DFT results

1. CrVF₅ (chromium vanadium fluoride) (No. 15): r2SCAN+U unit cell volume 366.2 Å³, number of atoms in the cell 28